Computed values

| crystal | method | theoretical band-gap energy [eV] | experimental value |
|---|---|---|---|
| cubic potassium tantalum oxide | GW (G₀W₀@LDA) | 3.6 | band gap = 3.6 eV (n-type) |